[GGA-PBEsol] MgTe3 [P-421m], (001) biaxial strain, ε = -3%: calculated smallest direct gap = 0.640 eV
[GGA-PBEsol] rock-salt SrO [Fm-3m], at 3 GPa: lattice constant a = 5.083 Å, density = 5.240 g/cm³, mean distance to the nearest neighbour = 2.542 Å, shortest distance from O to its first shell of neighbours = 2.542 Å, longest distance from O to its first shell of neighbours = 2.542 Å, change in volume = -2.942 % [experiment: SrO (cubic, Fm-3m) at ambient pressure: density 5.1 g/cm³ (298 K); SrO (rock salt, Fm-3m) at ambient pressure: a = 5.15 Å]